Calculated properties

We ran r2SCAN+rVV10 on amorphous Zr0.38La0.29Hf0.19Nb0.14O1.93 (remark: a learned potential made the glass; this method failed its lab check; its conductivities tend to be low) and found that its thermal conductivity at 600 K from Allen-Feldman theory is 0.966 W/m-K.

When the (100) surface of MnFe2Ni3 (C2/m) (11.1 Å film) is calculated with r2SCAN, the D(E) averaged from about 0.2 eV below to about 0.2 eV above EF is 0.854 states/eV per atom, the spin polarization near the Fermi level is -65.29 % and the maximum local spin moment is 3.694 μB.

When ReNbBaO7 (P2_1, no. 4) is calculated with r2SCAN, the D_calc is 5.45 g/cm³, the energy relative to the most stable decomposition products is 66 meV/atom and the crystal binding energy relative to isolated atoms is 6.14 eV per atom.

We ran r2SCAN with HSE06 band edges on a carbon dopant on a nitrogen site in ordered Ga0.5Al0.5N (P3m1, no. 156) (1b site (1/3, 2/3, 0.87)) and found that its (-/0) charge transition level above the VBM is 1.42 eV and its (-/0) charge transition level below the CBM is 2.79 eV.

We ran r2SCAN on L12 CrNi3 (Pm-3m) and found that its net magnetization is 0.55 μB/atom.

When ZnHf6As2 (P-62m, no. 189) is calculated with r2SCAN, the Drude plasma frequency is 2.94 eV, the RMS Fermi velocity is 4.22 ×10⁵ m/s, the resistivity–mean free path product (ρλ) is 24.2 ×10⁻¹⁶ Ω m², the lowest free-carrier plasma energy is 1.91 eV, the highest plasma frequency ωp in any direction is 4.31 eV and the ρλ product along the best axis is 11.2 ×10⁻¹⁶ Ω m².

When PtRhGd (Imma, no. 74) is calculated with r2SCAN, the ⟨ε2^inter⟩ (800–2500 nm) is 39.

We ran r2SCAN on ordered Ag2SnSe1.5S0.5Te (P1, no. 1) and found that its wavenumber of the lowest-lying optical phonon at the Brillouin zone centre (negative if imaginary) is 21.60 cm⁻¹.